Computed values

With PBEsol+DMFT, we obtain for VFeNi₂ intermetallic in P4/mmm, #123 a γ_el of 20.840 mJ/(mol K²).

Calculations on lanthanum manganese ruthenium phosphide (LaMnRuP₂) in F222, #22 with PBEsol+DMFT yield a γ_el of 8.740 mJ/(mol K²).